Calculated properties

Task: estimate the DFT (LDA) result for RbGeBrI<sub>2</sub> in Cm, No. 8.
Answer: unit cell volume 357.8 Å³ and number of formula units Z 2

Q: What does HSE06+D3 give for Na<sub>2</sub>Mg(SO<sub>3</sub>)<sub>2</sub>·2H<sub>2</sub>O in P-1, No. 2?
A: The volume of the unit cell (17 atoms) is 187.5 Å³.